Simulation summary

We ran r2SCAN on Eu2Co2GeC (Immm) and found that its size of the Co NMR quadrupolar coupling CQ is 38.6 MHz, its max. NQR freq. (Co) is 7.83 MHz, its germanium electric field gradient (Vzz) is -12.9 ×10²¹ V/m², its quadrupole asymmetry parameter for germanium is 0.68, its size of the Ge NMR quadrupolar coupling CQ is 60.9 MHz and its max. NQR freq. (Ge) is 9.76 MHz. When Nb-site Ti (site 3 of 3) in NbSe2 (#187) (substituted fraction x = 1/12) is calculated with rVV10, the ΔE_sub is -0.35 eV.